First-principles data

We ran GGA-PBEsol on Al₅Co₄Hf in P4/mmm, tetragonal and found that its E_f is -0.56 eV per atom. When Ag2TaPO6 in P-1 is calculated with SevenNet-l3i5 (machine-learned potential), the E_f is -1.81 eV per atom. We ran r²SCAN on ZrCoPdIn in F-43m and found that its E_f is -0.52 eV per atom. When GaPt₃Er₄ in Pmm2, orthorhombic is calculated with r²SCAN, the E_f is -1.25 eV per atom. We ran r²SCAN on AgIn8 in I4/mmm and found that its E_f is 0.02 eV per atom. When hafnium monosilicide (HfSi) in Cmcm, orthorhombic is calculated with GGA-PBEsol, the E_f is -0.90 eV per atom. As measured, HfSi (Pnma) has a formation enthalpy of -34 kcal/mol (298 K, listed as formation energy). When PtMg₃Y₃Si₂ in P-62m, hexagonal is calculated with r²SCAN, the E_f is -0.83 eV per atom. We ran r²SCAN on BiAlB₂O₆ in R-3, rhombohedral and found that its E_f is -2.48 eV per atom. We ran GGA-PBEsol on Al₂Ga₂PSb₃ in Cm, monoclinic and found that its E_f is -0.16 eV per atom. When Ni4PtAl5 in P4/mmm is calculated with r²SCAN, the E_f is -0.75 eV per atom. We ran r²SCAN on Cs4HgP2 in R-3m and found that its E_f is -0.50 eV per atom. We ran r²SCAN on Pd5Si in Cmmm and found that its E_f is -0.27 eV per atom.